Simulation summary

TiSe (P-6m2)
functional: DFT (r2SCAN)
ρ_calc: 6.159 g cm⁻³
mean nearest-neighbour (NN) spacing: 2.598 Å
cell length a: 3.418 Å
c-axis lattice parameter: 3.380 Å
mean distance d_avg of the 6 nearest atoms from the Se site: 2.598 Å

NSe2Cl3 (P21/c)
functional: r2SCAN+D4
calculated minimum direct band gap: 0.99 eV

GdAuSi (P-6m2)
functional: DFT (r2SCAN)
net spin moment: 0.00 μB/atom

Rb5Cl4I (P4/mmm)
functional: DFT-PBE
minimum optical phonon frequency ω_min at the Γ point (imaginary modes negative): -28.96 1/cm

CaAu2 (I4/mmm)
functional: DFT-PBEsol
heat of formation: -0.61 eV atom⁻¹

Li2AuPS4 (C2)
functional: DD-r2SCANH with spin-orbit coupling
calculated VBM–CBM gap: 3.11 eV

Ta2NbVO10 (Pm)
functional: DFT (r2SCAN)
hole effective mass (harmonic mean over directions): 2.670 m_e

La2GaGe2 (Cmcm)
functional: DFT (LDA)
heat of formation: -0.79 eV atom⁻¹

RbSrNb2O6 (P4/mmm)
functional: DFT (r2SCAN)
ρ_calc: 5.75 g cm⁻³
energy relative to the most stable decomposition products: -16 meV/atom
atomisation energy per atom: 6.19 eV atom⁻¹
density of states at the Fermi energy: 0.18 per eV per atom

BiTeF (R-3m)
functional: rev-vdW-DF2
heat of formation: -1.18 eV atom⁻¹

Sr2CoTiO6 (Fm-3m)
functional: r2SCAN+U
heat of formation: -2.66 eV atom⁻¹

Cs2LiAlCl6 (Fm-3m)
functional: time-dependent LDA
TDDFT principal electron energy-loss peak position: 21.9 eV

Y5Pb3 (P63/mcm)
functional: DFT (r2SCAN)
ρ_calc: 7.52 g cm⁻³
energy relative to the most stable decomposition products: -73 meV/atom
atomisation energy per atom: 4.38 eV atom⁻¹
density of states at the Fermi energy: 0.50 per eV per atom

Ba3H2I3F (P4/nmm)
functional: r2SCAN+rVV10
calculated VBM–CBM gap: 3.24 eV

CdSb(001) surface (Pbca), slab thickness = 13.1 Å
functional: PBE+D3(BJ)
surface electron affinity χ: 3.99 eV

Mg3PbSe (R-3m)
functional: r2SCAN+rVV10
ρ_calc: 4.61 g cm⁻³
energy relative to the most stable decomposition products: 431 meV/atom
atomisation energy per atom: 2.50 eV atom⁻¹
density of states at the Fermi energy: 0.29 per eV per atom

Na4TiSe4 (Pnma), gap: HSE06, wavelength: 589, thickness: 500
functional: r2SCAN with spin-orbit coupling, by independent particles and with the shift to HSE06's gap, at long wavelengths
independent-particle refractive index with SOC in the long-wavelength limit: 2.18
static birefringence Δn (IPA, with SOC): 0.037

Cs3NiO2(O2) (P1)
functional: r2SCAN+U
ρ_calc: 4.60 g cm⁻³
energy relative to the most stable decomposition products: 64 meV/atom

Fe2SiO4F (C2/m)
functional: r2SCAN+U
maximum on-site magnetic moment: 3.81 μ_B
magnetization: 0.00 T
energetic preference for ferromagnetism over the lowest-lying alternative ordering: -19 meV per magnetic atom

Pt2CuAl (P4/mmm)
functional: EAM (force field)
remark: doubtful: it relaxed to a cell whose proportions differ from the given one's by over 8%
average volume per atom: 14.0 A^3/atom

K2CrReO6 (Fm-3m)
functional: hybrid DFT (HSE06)
magnetization: 0.00 T

NaTiO2 (R-3m), on the lattice of NaScO2
functional: DFT-PBEsol
density of electronic states g(E) within roughly 0.2 eV on either side of the Fermi level: 0.374 states/eV per atom
mean magnitude of the group velocity on the Fermi surface: 1.620 10⁵ m/s
DOS spin polarization near E_F: 91.00 %
maximum local spin moment: 0.836 μ_B

ScOs3B4 (Pmmn)
functional: DFT (r2SCAN)
net spin moment: 0.00 μB/atom

LaYIrI (P-3m1)
functional: r2SCAN+rVV10
net spin moment: 0.00 μB/atom